{"compound": "Mg2Cu3Sb", "space_group": "P-3m1", "method": "HISS+SOC", "volume per atom [Å³/atom]": 16.6}
{"compound": "BaSrCdLaTe4", "space_group": "P2/m", "method": "LDA", "E_form [eV per atom]": -1.29}
{"compound": "WC on β-Ga2O3(100)", "method": "r²SCAN", "interfacial energy [J/m²]": 2.04}
{"compound": "lithium tetrahydridoberyllate (Li2BeH4)", "space_group": "P21/c", "system": "hole-type charge carriers", "method": "r²SCAN + SOC", "largest ratio of power factor to scattering time at 300 K [×10¹⁰ W/(m K² s)]": 17, "largest ratio of power factor to scattering time at 600 K [×10¹⁰ W/(m K² s)]": 29, "largest ratio of power factor to scattering time at 900 K [×10¹⁰ W/(m K² s)]": 33}
{"compound": "sodium potassium fluorosilicate (KNaSiF6)", "space_group": "P312", "method": "HSE", "calculated lowest direct bandgap [eV]": 9.154}
{"compound": "MnFe2Ga(100)", "space_group": "Immm", "system": "8.8 Å film", "method": "GGA-PBEsol", "work function φ [eV]": 3.99}
{"compound": "Ti2MnFePd2Al2", "space_group": "P-4m2", "method": "GGA-PBEsol", "density ρ [g/cc]": 7.353, "mean nearest-neighbour distance [angstrom]": 2.588, "unit cell dimension a [angstrom]": 4.222, "cell length c [angstrom]": 5.997, "mean distance d_avg of the 8 nearest atoms from the Pd site [angstrom]": 2.589}
{"compound": "Sr4Mg6F19", "space_group": "I23", "method": "r²SCAN", "V_zz at the Sr nucleus [×10²¹ V/m²]": 2.02, "electric field gradient asymmetry η at the strontium nucleus": 0.00, "magnitude of the Sr quadrupole coupling constant [MHz]": 14.9, "highest pure quadrupole resonance frequency of strontium [MHz]": 2.48, "V_zz at the Mg nucleus [×10²¹ V/m²]": 0.84, "electric field gradient asymmetry η at the magnesium nucleus": 0.30}
{"compound": "Sr2AlSi", "space_group": "Amm2", "method": "r²SCAN", "V_zz at the Al nucleus [×10²¹ V/m²]": -0.84, "electric field gradient asymmetry η at the aluminum nucleus": 0.95, "magnitude of the Al quadrupole coupling constant [MHz]": 2.99, "highest pure quadrupole resonance frequency of aluminum [MHz]": 0.799, "V_zz at the Si nucleus [×10²¹ V/m²]": 0.61, "electric field gradient asymmetry η at the silicon nucleus": 0.89}
{"compound": "Sr2B4SnPbS12", "space_group": "P-1", "method": "BEEF-vdW", "remark": "doubtful", "directionally averaged hole effective mass (harmonic mean) [mₑ]": 0.875}
{"compound": "Sr2Au4In5", "space_group": "Immm", "method": "r²SCAN", "DOS at the Fermi level (SOC included) [per eV per atom]": 0.36}
{"compound": "ScFeSi", "space_group": "Pnma", "method": "r²SCAN", "net spin moment [Bohr magnetons per atom]": 0.00}
{"compound": "AgGaTeSe", "space_group": "Cc", "method": "r²SCAN+rVV10", "Te a-axis RMS displacement at 298 K [angstrom]": 0.122, "u_rms(Te) along b at 298 K [angstrom]": 0.125, "root mean square atomic displacement (Te, ∥ c, 298 K) [angstrom]": 0.145, "Se a-axis RMS displacement at 298 K [angstrom]": 0.124, "u_rms(Se) along b at 298 K [angstrom]": 0.126, "root mean square atomic displacement (Se, ∥ c, 298 K) [angstrom]": 0.119}
{"compound": "Ni9Ga2Ge", "space_group": "P4/mmm", "method": "r²SCAN", "modulus of rigidity [GPa]": 100, "E [GPa]": 259, "Poisson's ratio σ": 0.29, "density ρ [g/cc]": 9.26, "bulk modulus under hydrostatic loading [GPa]": 207, "universal elastic anisotropy (A_U)": 0.53}
{"compound": "MgSe2O7", "space_group": "P-1", "method": "r²SCAN", "Pugh ratio (K/G)": 1.64, "v_l [km s⁻¹]": 4.00, "transverse sound velocity [km s⁻¹]": 2.32, "average sound velocity [km s⁻¹]": 2.57, "Debye temperature θ_D [K]": 310, "amorphous limit of the lattice thermal conductivity [W/mK]": 0.79}
{"compound": "TbCo2B2", "space_group": "I4/mmm", "method": "GGA-PBEsol", "remark": "not the ground state", "DOS within ~0.2 eV of E_F [states/eV per atom]": 1.179, "spin polarization ratio near the Fermi energy [%]": -72.54, "maximum local spin moment [Bohr magnetons]": 5.964}
{"compound": "K3WS4", "space_group": "I-43m", "system": "(001) surface, 11.4 Å film", "method": "HSE", "remark": "doubtful: it includes the strain energy of another functional's geometry", "γ_surf [J/m²]": 0.21}
{"compound": "Zr2TaIn", "space_group": "P4/mmm", "method": "PET-OMat-S (machine-learned potential)", "remark": "without LO-TO splitting", "highest-frequency Γ mode without LO–TO splitting [cm^-1]": 180}
{"compound": "Rb2AgHgF6", "space_group": "Fm-3m", "method": "r²SCAN", "volume per atom [Å³/atom]": 17.6}
{"compound": "ordered Hf0.25Zr0.25Ti0.5N", "space_group": "P2/m", "method": "r²SCAN", "reflectance at a wavelength of 450 nm [%]": 44, "reflectance at a wavelength of 550 nm [%]": 77, "reflectance at a wavelength of 633 nm [%]": 86, "reflectance at a wavelength of 650 nm [%]": 87}
{"compound": "Sr6Bi3IBr2", "space_group": "C2/m", "system": "+4.5% biaxial strain in the (001) plane", "method": "DD-RSH-CAM", "calculated lowest direct bandgap [eV]": 1.696}
{"compound": "Hf3Pt4Si4", "space_group": "Immm", "method": "r²SCAN", "Bader volume averaged over Hf sites [Å³]": 13.7, "Bader volume averaged over Pt sites [Å³]": 20.6, "Bader volume averaged over Si sites [Å³]": 13.1}
{"compound": "K6AlTe4Cl", "space_group": "P63mc", "method": "r²SCAN+rVV10", "V_zz at the Al nucleus [×10²¹ V/m²]": 0.169, "electric field gradient asymmetry η at the aluminum nucleus": 0.00, "magnitude of the Al quadrupole coupling constant [MHz]": 0.599, "highest pure quadrupole resonance frequency of aluminum [MHz]": 0.180, "V_zz at the Cl nucleus [×10²¹ V/m²]": 0.157, "electric field gradient asymmetry η at the chlorine nucleus": 0.00}
{"compound": "fluorite-type platinum dialuminide", "system": "point defect Mn_Pt, 1 in 8", "method": "HSE", "DOS within ~0.4 eV of E_F [states/eV per atom]": 0.370, "spin polarization ratio near the Fermi energy [%]": -9.62, "total spin moment m_s of the cell [Bohr magnetons]": 3.568, "maximum local spin moment [Bohr magnetons]": 3.949}
{"compound": "CrHPO3·2H2O", "space_group": "P212121", "method": "r²SCAN+U and HSE06", "remark": "signs depend on the cell's orientation", "piezoelectric matrix element d14 (strain-charge form) [pC/N]": 0.4, "piezoelectric matrix element d25 (strain-charge form) [pC/N]": 0.0, "piezoelectric matrix element d36 (strain-charge form) [pC/N]": -9.0}
{"compound": "dibismuth tritelluride (Bi2Te3)", "space_group": "R3m", "method": "r²SCAN shifted to the HSE06 gap + SOC", "calculated onset–gap separation (E_onset − E_gap) [eV]": 0.05, "direct absorption onset at α = 10 μm⁻¹ [eV]": 1.00, "α_dir(589 nm) [per μm]": 81, "ideal solar conversion efficiency of a 0.5 micron thick PV cell without phonon-assisted absorption [%]": 6.9}
{"compound": "CrVO4-type gallium(III) phosphate", "system": "on the lattice of AlPO4", "method": "GGA-PBEsol", "Debye temperature from elastic constants [K]": 676.3}
{"compound": "post-titanite CaGe2O5", "system": "point defect Li_Ca", "method": "r²SCAN with HSE06 band edges", "remark": "further charges may be stable", "emission bandwidth at 300 K for electron capture by a center of charge 0 [eV]": 0.71}
{"compound": "AgCdInSe3", "space_group": "Cm", "system": "at 300 K", "method": "r²SCAN+rVV10", "κ_L [W/mK]": 0.80, "lattice thermal conductivity κ_l in the absence of isotopic disorder [W/mK]": 0.80, "lattice thermal conductivity κ_L for 100 nm grains [W/mK]": 0.67, "lattice heat diffusivity [mm²/s]": 0.56, "constant-volume volumetric heat capacity ρc_v [MJ/(m³ K)]": 1.43, "heat-capacity-weighted anharmonic phonon linewidth as a percentage of frequency": 5.3}
{"compound": "MgRhPdGa", "space_group": "F-43m", "system": "point defect V_Mg^0, 32-atom cell", "method": "mBEEF", "DOS within ~0.4 eV of E_F [states/eV per atom]": 0.281}
{"compound": "Ca3EuBi2O", "space_group": "I4mm", "method": "HSE", "calculated bandgap [eV]": 1.11}
{"compound": "ordered Cd0.25Zn0.75S", "space_group": "P-43m", "method": "r²SCAN", "per-axis rms displacement of Cd atoms from equilibrium at 298 K [angstrom]": 0.114, "per-axis rms displacement of Zn atoms from equilibrium at 298 K [angstrom]": 0.108, "per-axis rms displacement of S atoms from equilibrium at 298 K [angstrom]": 0.096}